DFT results

With r²SCAN+rVV10, we obtain for CsTaI6 [P-31c] a magnetic moment per atom of 0.0 Bohr magnetons per atom. With r²SCAN+rVV10, we obtain for In2Si2O7 [C2/m] a magnetic moment per atom of 0.0 Bohr magnetons per atom. Calculations on Ba2CuOsO6 [I4/mmm] with r2SCAN meta-GGA yield a magnetic moment per atom of 0.3 Bohr magnetons per atom. Calculations on CaSnH [P4/nmm] with r2SCAN meta-GGA yield a magnetic moment per atom of 0.0 Bohr magnetons per atom. With r2SCAN meta-GGA, we obtain for YCuH2 [P-6m2] a magnetic moment per atom of 0.0 Bohr magnetons per atom. With HSEsol, we obtain for RbLiZnS2 [I-4m2] a magnetic moment per atom of 0.0 Bohr magnetons per atom. With r²SCAN+rVV10, we obtain for Rb3Sb2Cl9 [P-3m1] a magnetic moment per atom of 0.0 Bohr magnetons per atom. With r2SCAN meta-GGA, we obtain for yttrium orthoniobate [P2/c] a magnetic moment per atom of 0.0 Bohr magnetons per atom.